crystal & symmetry & theory & result \\
\hline
ScZr2Cu3Al3 & Amm2 & r2SCAN meta-GGA & unit cell volume (18 atoms) 297.0 Å³ \\
ordered W0.5Mo0.5SSe & P3m1 & GFN1-xTB (tight binding) & unit cell volume 108.7 Å³; number of atoms in the cell 6 \\